At the r2SCAN + SOC level, orthorhombic Ti2ZrN4 [Cmcm] (remark: The undoped crystal's own electrons and holes change the coefficient by 10 μV/K or more up to 10²¹ per cm³ at 300 K, up to 10²¹ at 600 K and up to 10²¹ at 900 K, and the second set's often at heavier doping and lower temperature too. Those values hang on the overlap, and on giving electrons and holes the same relaxation time. r2SCAN can close a real gap. HSE06 gives these bands no gap) shows an undoped electrical conductivity over relaxation time along the a axis at 300 K of 30 ×10¹⁸ per Ω m s, an undoped electrical conductivity over relaxation time along the a axis at 600 K of 32 ×10¹⁸ per Ω m s, an undoped electrical conductivity over relaxation time along the a axis at 900 K of 37 ×10¹⁸ per Ω m s, a σb/τ (undoped, 300 K) of 21 ×10¹⁸ per Ω m s, a σb/τ (undoped, 600 K) of 23 ×10¹⁸ per Ω m s and a σb/τ (undoped, 900 K) of 25 ×10¹⁸ per Ω m s.